Simulation summary

When chalcopyrite CuGaS$_2$ (space group I$\bar{4}$2d, No. 122) is calculated with DFT (PBEsol), the cell volume V (16 atoms) is 297.5 Å³.
When W$_3$MoSe$_2$Te$_6$ (space group P3m1, No. 156) is calculated with rVV10, the unit cell volume is 302.4 Å³, the number of atoms in the cell is 12 and the volume per atom is 25.20 Å³.
We ran DFT (r2SCAN) on Co$_3$Tl$_4$In$_3$ (space group Im$\bar{3}$m, No. 229) and found that its volume of the conventional unit cell (Z = 4) is 859.2 Å³.
When Mg$_9$InAl$_2$ (space group P4/mmm, No. 123) is calculated with DFT (r2SCAN), the unit cell volume (12 atoms) is 253.2 Å³ and the volume per atom is 21.10 Å³.
We ran r2SCAN+rVV10 on Hf$_2$Se$_3$S (space group P$\bar{3}$m1, No. 164) and found that its cell volume V is 294.3 Å³ and its number of atoms in the cell is 12.
We ran DFT (r2SCAN) on SrAg2PtGe (space group I4mm) and found that its cell volume (10 atoms) is 212.7 Å³.
We ran DFT (r2SCAN) on MnPd$_6$Au$_3$ (space group Pbam, No. 55) and found that its unit cell volume is 314.4 Å³, its number of formula units Z is 2 and its volume per atom is 15.72 Å³.
We ran DFT (r2SCAN) on TaMoAu$_2$ (space group Pmmm, No. 47) and found that its unit cell volume is 66.82 Å³, its number of formula units Z is 1 and its volume per atom is 16.70 Å³.
We ran N12 on Sr2Ag2Se3 (space group C2/m) and found that its volume of the conventional unit cell is 704.6 Å³ and its number of formula units Z is 4.
We ran DFT (r2SCAN) on LaUSe$_2$ (space group R$\bar{3}$m, No. 166) and found that its volume of the unit cell (hexagonal axes, Z = 3) is 326.5 Å³.
We ran r2SCAN+rVV10 on Rb2PuBr2Cl4 (space group C2/m) and found that its volume of the unit cell (Z = 2) is 574.2 Å³ and its volume per atom is 31.90 Å³.
When Mg$_5$Be$_2$B$_{12}$ (space group P2/m, No. 10) is calculated with DFT (PBE), the unit cell volume (19 atoms) is 177.3 Å³.
When TlRb₂CO₃F (space group P2₁/m, No. 11) is calculated with DFT (LDA), the conventional cell volume (Z = 2) is 268.6 Å³.
When LuCoC$_2$ (space group Amm2, No. 38) is calculated with revPBE+D3, the unit-cell volume is 88.72 Å³ and the number of atoms in the cell is 8.
When LaRh2Si2O (space group I4/mmm) is calculated with DFT (r2SCAN), the unit cell volume is 191.8 Å³ and the number of formula units Z is 2.
When C$_8$H$_{18}$N$_8$O$_4$S$_2$ (space group P2$_1$/c, No. 14) is calculated with r2SCAN+rVV10, the cell volume (80 atoms) is 740.8 Å³.
We ran HISS on Ta$_5$WCo$_4$ (space group P4/mmm, No. 123) and found that its unit-cell volume is 144.4 Å³, its number of formula units Z is 1 and its volume per atom is 14.44 Å³.
We ran DFT (PBEsol) on In3Ga3Al4Sb10 (space group Pm) and found that its unit cell volume is 611.7 Å³, its number of atoms in the cell is 20 and its volume per atom is 30.58 Å³.
We ran r2SCAN+rVV10 on Tl9GdSe6 (space group I4/m) and found that its volume of the unit cell (32 atoms) is 917.1 Å³ and its volume per atom is 28.66 Å³.
When In4Se3 (space group Pnnm) is calculated with DFT (PBEsol), the unit cell volume (Z = 4) is 756.6 Å³.
When Ga$_2$PAs (space group R3m, No. 160) is calculated with SevenNet-0 (machine-learned potential), the volume of the conventional unit cell (hexagonal axes, 24 atoms) is 533.3 Å³ and the volume per atom is 22.22 Å³.
When Hf$_3$Zr$_4$TaC$_4$N$_4$ (space group P6$_3$/mmc, No. 194) is calculated with DFT (r2SCAN), the unit cell volume (32 atoms) is 387.5 Å³.
When Pb$_{12}$O$_{17}$ (space group P2/m, No. 10) is calculated with DFT (r2SCAN), the cell volume is 1022 Å³ and the number of atoms in the cell is 58.
When Al$_2$PAs (space group Pmn2$_1$, No. 31) is calculated with DFT (LDA), the unit cell volume is 170.3 Å³ and the number of formula units Z is 2.
When K$_2$InBr$_5$ (space group C2, No. 5) is calculated with AM05, the unit cell volume is 674.2 Å³, the number of atoms in the cell is 16 and the volume per atom is 42.14 Å³.
When TaWNb (space group Amm2, No. 38) is calculated with MACE-MPA-0 (machine-learned potential), the volume of the conventional unit cell is 210.1 Å³ and the number of atoms in the cell is 12.
We ran DFT (PBEsol) on Cd$_2$Zn$_2$STe$_3$ (space group Pm, No. 6) and found that its unit cell volume (8 atoms) is 228.8 Å³.
When Ba$_3$Lu$_2$Se$_6$ (space group I4/mmm, No. 139) is calculated with DFT (PBEsol), the unit-cell volume is 699.1 Å³ and the number of formula units Z is 2.
When Ti2Pd2Co2ZnAl (space group P-4m2) is calculated with DFT (PBEsol), the unit cell volume (8 atoms) is 105.5 Å³ and the volume per atom is 13.18 Å³.
We ran DFT (r2SCAN) on Ag$_2$Ga$_2$TeS$_3$ (space group C2, No. 5) and found that its volume of the conventional unit cell (16 atoms) is 376.8 Å³.
When Rh$_4$Te (space group P4/nmm, No. 129) is calculated with DFT (PBE), the volume of the unit cell (Z = 2) is 160.9 Å³.
We ran DFT (PBEsol) on Hf$_3$WO$_8$ (space group P$\bar{4}$m2, No. 115) and found that its unit cell volume (12 atoms) is 126.6 Å³.